Computed values

crystal, symmetry, method, result, experimental value
GaVO4, C222_1, r2SCAN+U, V/N 18.1 Å^3/atom, -
NaBF4, Pnma, r2SCAN meta-GGA, E_form -3.17 eV per atom, NaBF4 (Cmcm): formation enthalpy -1844.7 kJ/mol (298 K)